| crystal | functional | remark | result | experiment |
|---|---|---|---|---|
| Cmc21 BaMgF4(010) on I-42d CuAlTe2(110) | r2SCAN+rVV10 with HSE06 band edges | - | valence band offset Ev(BaMgF4) − Ev(CuAlTe2) -6.06 eV; conduction band offset Ec(BaMgF4) − Ec(CuAlTe2) 1.30 eV | - |
| orthorhombic NaAlF4(010)/orthorhombic Y3TaO7(100) heterointerface | r2SCAN+rVV10 with HSE06 band edges | - | valence band offset Ev(NaAlF4) − Ev(Y3TaO7) -4.00 eV; conduction band offset Ec(NaAlF4) − Ec(Y3TaO7) 0.226 eV | - |
| R-3m Sb2Te3(0001) on Fd-3m Si(111) | r2SCAN+rVV10 with HSE06 band edges | - | valence band offset Ev(Sb2Te3) − Ev(Si) 0.223 eV; conduction band offset Ec(Sb2Te3) − Ec(Si) -0.681 eV | - |
| cubic AlAs(100)/tetragonal MgF2(100) heterointerface | r2SCAN+rVV10 with HSE06 band edges | - | valence band offset Ev(AlAs) − Ev(MgF2) 6.18 eV; conduction band offset Ec(AlAs) − Ec(MgF2) -1.47 eV | - |
| Fd-3m Si(110) on Pbca HfO2(010) | r2SCAN+rVV10 with HSE06 band edges | - | valence band offset Ev(Si) − Ev(HfO2) 4.34 eV; conduction band offset Ec(Si) − Ec(HfO2) -0.55 eV | the interface of Si with HfO2: valence band offset 3.25 eV (Si's edge is the higher, film, XPS), conduction band offset 1.5 eV (HfO2's edge is the higher, approximate) |
| P-4m2 Si3Ge(110) [diamond structure (100)] on I-42d ZnSnP2(100) | r2SCAN+rVV10 with HSE06 band edges | not checked against measurements | valence band offset Ev(Si3Ge) − Ev(ZnSnP2) -0.02 eV; conduction band offset Ec(Si3Ge) − Ec(ZnSnP2) -0.91 eV | - |
| eulytine-type Bi4Ge3O12(110)/cubic LaAlO3(110) heterointerface | r2SCAN+rVV10 with HSE06 band edges | - | valence band offset Ev(Bi4Ge3O12) − Ev(LaAlO3) -0.67 eV | - |
| SiC(100) [F-43m]/cubic antiperovskite Ca3PN(100) heterointerface | r2SCAN+rVV10 with HSE06 band edges | - | valence band offset Ev(SiC) − Ev(Ca3PN) -0.19 eV; conduction band offset Ec(SiC) − Ec(Ca3PN) 0.41 eV | - |
| rhombohedral TlErS2(0001)/hexagonal MoTe2(0001) heterointerface | r2SCAN+rVV10 with HSE06 band edges | 4f levels left out | valence band offset Ev(TlErS2) − Ev(MoTe2) 0.844 eV; conduction band offset Ec(TlErS2) − Ec(MoTe2) 1.45 eV | - |
| tetragonal Hg2GeSe4(001)/cubic BaSnO3(100) heterointerface | r2SCAN+rVV10 with HSE06 band edges | - | valence band offset Ev(Hg2GeSe4) − Ev(BaSnO3) 1.06 eV; conduction band offset Ec(Hg2GeSe4) − Ec(BaSnO3) -0.407 eV | - |
| orthorhombic LaInO3(001)/rhombohedral KErS2(10-14) heterointerface | r2SCAN+rVV10 with HSE06 band edges | 4f levels left out | valence band offset Ev(LaInO3) − Ev(KErS2) -0.855 eV; conduction band offset Ec(LaInO3) − Ec(KErS2) 0.295 eV | - |
| Ia-3 Tm2O3(110) on R-3m RbLaO2(10-11) | r2SCAN+rVV10 with HSE06 band edges | 4f levels left out | valence band offset Ev(Tm2O3) − Ev(RbLaO2) -0.612 eV; conduction band offset Ec(Tm2O3) − Ec(RbLaO2) 0.287 eV | - |
| B1 LiF(100)/cubic ZnAl2O4(100) heterointerface | r2SCAN+rVV10 with HSE06 band edges | - | valence band offset Ev(LiF) − Ev(ZnAl2O4) -0.804 eV; conduction band offset Ec(LiF) − Ec(ZnAl2O4) 5.01 eV | - |
| Cmc21 Ca3Ti2O7(100) on I4/mmm Sr2ZnN2(001) | r2SCAN+rVV10 with HSE06 band edges | - | valence band offset Ev(Ca3Ti2O7) − Ev(Sr2ZnN2) -2.23 eV; conduction band offset Ec(Ca3Ti2O7) − Ec(Sr2ZnN2) 0.18 eV | - |
| cubic NaCl(100)/tetragonal InGaAs2(001) [zincblende (100)] heterointerface | r2SCAN+rVV10 with HSE06 band edges | - | valence band offset Ev(NaCl) − Ev(InGaAs2) -3.38 eV; conduction band offset Ec(NaCl) − Ec(InGaAs2) 2.74 eV | - |
| orthorhombic Sr3Sn2O7(100)/tetragonal PbTiO3(100) heterointerface | r2SCAN+rVV10 with HSE06 band edges | - | valence band offset Ev(Sr3Sn2O7) − Ev(PbTiO3) -1.28 eV; conduction band offset Ec(Sr3Sn2O7) − Ec(PbTiO3) -0.01 eV | - |